First-principles data

DFT (r2SCAN) run on tetragonal CaPt2Zn4 (I4/mmm) finished: magnetic moment per atom = 0.0 μB per atom
DFT (PBEsol) run on tetragonal Pt2FePd5 (I4/mmm) finished: magnetic moment per atom = 0.6 μB per atom
DFT (r2SCAN) run on tetragonal LaCu2Ga2 (P4/nmm) finished: magnetic moment per atom = 0.0 μB per atom
DFT (r2SCAN) run on tetragonal Co2NiPd (P4/nmm) finished: magnetic moment per atom = 1.2 μB per atom
r2SCAN+U run on MnVO4 (Imma) finished: magnetic moment per atom = 0.0 μB per atom
DFT (r2SCAN) run on Na3Rh2US6 (C2/m) finished: magnetic moment per atom = 0.0 μB per atom
vdW-DF-cx run on rhombohedral Cs2Hg (R-3m) finished: magnetic moment per atom = 0.0 μB per atom
r2SCAN+U run on trigonal RbMnNpO6 (P312) finished: magnetic moment per atom = 0.3 μB per atom
r2SCAN+SOC run on L12 PtCo3, -0.8% biaxial strain parallel to (110) finished: magnetic moment per atom = 1.5 μB per atom
DFT (r2SCAN) run on rhombohedral Li2Nb3N4 (R-3m) finished: magnetic moment per atom = 0.0 μB per atom
DFT (r2SCAN) run on orthorhombic V6O13 (hexavanadium tridecaoxide) (Fmmm) finished: magnetic moment per atom = 0.0 μB per atom
DFT (r2SCAN) run on monoclinic SrTiF6 (strontium hexafluorotitanate) (P2/c) finished: magnetic moment per atom = 0.0 μB per atom
BLYP run on cubic Mn3ZnC (Pm-3m), +1.2% biaxial strain parallel to (110) finished: magnetic moment per atom = 1.4 μB per atom [observed: unstrained Mn3ZnC (perovskite, Pm-3m): saturation moment per atom = 0.6 μB]
r2SCAN+U run on orthorhombic CaMgNp2O8 (Cmmm) finished: magnetic moment per atom = 0.0 μB per atom
DFT (r2SCAN) run on monoclinic Ti5Cu2Ga5 (C2/m) finished: magnetic moment per atom = 0.0 μB per atom
TM run on tetragonal KMnSe2 (I-4m2) finished: magnetic moment per atom = 1.0 μB per atom
DFT (r2SCAN) run on tetragonal CuZn3O3 (P4/nmm) finished: magnetic moment per atom = 0.0 μB per atom
DFT (r2SCAN) run on monoclinic Ba2Si3O8 (dibarium trisilicate) (P21/c) finished: magnetic moment per atom = 0.0 μB per atom
r2SCANh run on tetragonal MgGa2S4 (magnesium thiogallate) (I-4) finished: magnetic moment per atom = 0.0 μB per atom
optB88-vdW run on monoclinic FeSbSe (P21/c) finished: magnetic moment per atom = 0.0 μB per atom
DFT (LDA) run on Pd2Ni, (001) film, about 12 Å thick ({110} on the underlying cubic axes), with Pt for the outermost Pd finished: magnetic moment per atom = 0.5 μB per atom
DFT (r2SCAN) run on Ag5Zn3Al3 (P3m1) finished: magnetic moment per atom = 0.0 μB per atom
DFT (r2SCAN) run on Fe2As (P4/nmm) finished: magnetic moment per atom = 0.0 μB per atom
optB86b-vdW run on orthorhombic Mn2ReCdGe2 (Cccm) finished: magnetic moment per atom = 1.0 μB per atom
DFT (r2SCAN) run on orthorhombic Sc5Si4 (Pnma) finished: magnetic moment per atom = 0.1 μB per atom
r2SCAN+U run on NiMn4O8 (C2/m) finished: magnetic moment per atom = 0.3 μB per atom
r2SCAN+U run on rutile chromium dioxide (P42/mnm) finished: magnetic moment per atom = 0.7 μB per atom [observed: saturation moment per atom = 0.677 μB]
DFT (r2SCAN) run on rhombohedral Mg3Sc4O9 (R3) finished: magnetic moment per atom = 0.0 μB per atom
r2SCAN+U run on CaLaMnCrO6 (Pc) finished: magnetic moment per atom = 0.0 μB per atom
r2SCAN+U run on calcium chromite spinel finished: magnetic moment per atom = 0.9 μB per atom
DFT (r2SCAN) run on pentlandite nonacobalt octasulfide (remark: the magnetic order is undecided) finished: magnetic moment per atom = 0.0 μB per atom
DFT (PBEsol) run on cubic LiYbRhSb (F-43m) finished: magnetic moment per atom = 0.1 μB per atom